First-principles data

## Ca2InGaS5 (Cmc2_1)
r2SCAN + SOC results
magnitude of the valence-band spin splitting: 5 meV
valence-band spin-splitting constant: 0.07 eV Å
conduction-band spin splitting Δc: 0.00 meV